Simulation summary

Q: What does r2SCAN give for tetragonal SnBaO2S (space group No. 123)?
A: The conventional cell volume is 89.29 Å³ and the number of atoms in the cell is 5.

Q: What does PBEsol give for YPd2CuGa2 (space group P-3m1)?
A: The conventional cell volume (Z = 1) is 99.87 Å³ and the volume per atom is 16.65 Å³.

Task: estimate the PBE result for tetragonal In6Co4Er (space group No. 121).
Answer: conventional cell volume 432.1 Å³ and number of atoms in the cell 22

Task: estimate the PET-OMat-S (machine-learned potential) result for WPO4F (space group C2/c).
Answer: conventional cell volume 401.0 Å³, number of atoms in the cell 28 and volume per atom 14.32 Å³

Task: estimate the rev-vdW-DF2 result for orthorhombic Pd2V (space group No. 71).
Answer: conventional cell volume 85.82 Å³ and number of formula units Z 2

Q: What does r2SCAN give for cubic In12AgCa4 (space group No. 229)?
A: The conventional cell volume (Z = 2) is 875.2 Å³.

Task: estimate the PBEsol result for HfRh3 (space group Pm-3m).
Answer: conventional cell volume 59.06 Å³ and number of formula units Z 1

Task: estimate the r2SCAN result for monoclinic La4C5Cl2 (space group No. 12).
Answer: conventional cell volume 914.8 Å³, number of formula units Z 4 and volume per atom 20.79 Å³